Calculations on BaCuF6 (R-3m) with r²SCAN yield a Ba 5d PDOS at EF (states/eV/Ba atom) of 0.006, a Cu 3d PDOS at EF (states/eV/Cu atom) of 0.84 and a F 2p PDOS at EF (states/eV/F atom) of 0.33.

With r²SCAN, we obtain for Ag6RhF8 (R-3m) an Ag 4d PDOS at EF (states/eV/Ag atom) of 0.061, a Rh 4d PDOS at EF (states/eV/Rh atom) of 0.27 and a F 2p PDOS at EF (states/eV/F atom) of 0.10.